Compound	Space group	System	Theory	Result
rhombohedral NbSnS2	R-3m	wavelength: 633, thickness: 10	PBE	chroma √(a*² + b*²) 11; solar absorptivity of a planar surface 38 %; luminous transmittance T_lum at a film thickness of 10 nm 44 %; hyperbolic bandwidth 0.18 eV
tetragonal Bi2SrSb	P4/mmm	wavelength: 633, thickness: 10	PBEsol	chroma √(a*² + b*²) 3; solar absorptivity of a planar surface 23 %; visible light transmittance of a film 10 nm thick 24 %; hyperbolic bandwidth 0.00 eV; reflectance difference between polarizations at 633 nm 2 points
BaCdTlH	P4/nmm	wavelength: 633, thickness: 10	r2SCAN	chroma √(a*² + b*²) 8; solar absorptivity of a planar surface 54 %; luminous transmittance T_lum at a film thickness of 10 nm 34 %; hyperbolic bandwidth 0.23 eV
orthorhombic Li4KSb4	Immm	wavelength: 633, thickness: 10	PBEsol	chroma √(a*² + b*²) 5; solar absorptivity of a planar surface 41 %; hyperbolic bandwidth 1.49 eV; reflectance difference between polarizations at 633 nm 81 points